FeRhAl2 (I4/mmm)
functional: r²SCAN
unit cell volume: 103.7 Å³
number of atoms in the cell: 8

CoZn4V4 (I4/mmm, tetragonal)
functional: GGA-PBEsol
unit cell volume: 231.1 Å³
number of formula units Z: 2

baddeleyite-type NbNO
functional: PET-MAD-S 1.6 (machine-learned potential)
cell volume V: 129.1 Å³
number of atoms in the cell: 12

AlRe2 (I4/mmm, tetragonal)
functional: r²SCAN
volume of the unit cell: 85.20 Å³
number of formula units Z: 2

Rh2SnTe (P21/m)
functional: r²SCAN+rVV10
unit cell volume (8 atoms): 149.1 Å³
volume per atom: 18.64 Å³

Bi2Pt2GdLa (P-4m2, tetragonal)
functional: GGA-PBE
unit cell volume: 163.2 Å³
number of formula units Z: 1

cubic perovskite TaLiO3
functional: MACE-MPA-0 (machine-learned potential)
unit cell volume (Z = 1): 62.24 Å³

Cd3MgZn2O6 (P31m)
functional: GGA-PBEsol
conventional cell volume (12 atoms): 166.2 Å³

α-AlF3
functional: CHGNet 0.3.0 (machine-learned potential)
cell volume (hexagonal axes, Z = 6): 281.7 Å³
volume per atom: 11.74 Å³

CuNi2Au4Co (P4mm, tetragonal)
functional: EAM (force field)
unit-cell volume: 113.0 Å³
number of atoms in the cell: 8

Al3RhMg2 (R-3m, rhombohedral)
functional: LAK
unit-cell volume (hexagonal axes, 18 atoms): 302.2 Å³

α-Bi2O5Se (Aem2, orthorhombic)
functional: r²SCAN+rVV10
unit cell volume (64 atoms): 1007 Å³

antifluorite Rb2Te (Fm-3m, cubic)
functional: PBEsol+D3(BJ)
volume of the conventional unit cell (12 atoms): 562.6 Å³

Sr2LaAl2O7 (I4/mmm)
functional: r²SCAN
cell volume (Z = 2): 288.0 Å³

cubic Sc2O3
functional: GGA-PBEsol
cell volume V: 937.6 Å³
number of formula units Z: 16
volume per atom: 11.72 Å³

Zr5C3 (P2_1/m, monoclinic)
functional: r²SCAN
volume of the unit cell (16 atoms): 261.4 Å³